Calculated properties

- InNaS2 in I-42d, #122: DFT (PBEsol) electron band mass 0.27 m0
- O2Sc2Se in Immm, #71: MS-PBEl (remark: doubtful) electron band mass 1.68 m0
- Ge in P42/mnm, #136: r2SCAN meta-GGA electron band mass 0.20 m0; vs experiment: Ge (Fd-3m): electron mass = 1.64 m_e (heavy electrons (larger of two masses))
- Ag2KPTe4 in I-42m, #121: mBJ electron band mass 0.68 m0
- AlCa2FO9Si2Ti in P-1, #2: r2SCAN meta-GGA electron band mass 2.20 m0
- 9R-SZn in R3m, #160: DFT (PBEsol) electron band mass 0.17 m0; vs experiment: SZn (phase not stated): electron mass = 0.27 m_e (300 K, zincblende and wurtzite not distinguished)
- Rb4Sb2Zn in R-3m, #166: r2SCAN meta-GGA electron band mass 0.26 m0
- C2H7N7O in P21/c, #14: r2SCAN+rVV10 electron band mass 16.00 m0